First-principles data

- cesium scandium double molybdate (CsScMo$_2$O$_8$) (No. 164): DFT-r2SCAN incompressibility 30 GPa
- Ti$_2$NbO$_6$ (No. 65): DFT-r2SCAN mean atomic volume 10.9 Å3/atom